Simulation summary

DFT-r2SCAN run on SrGe2O5 (Cmce) finished: net moment = 0.00 μB per atom
DFT-r2SCAN run on SnCo2BaN2 (P1, No. 1) (remark: the magnetic order is undecided) finished: net moment = 0.57 μB per atom
vdW-DF-cx run on Cu3Cr (Fm-3m, No. 225) (remark: not the ground state) finished: net moment = 0.87 μB per atom
DFT-r2SCAN run on IrAl2In2Ba5O13Cl (P63/mmc, No. 194) finished: net moment = 0.00 μB per atom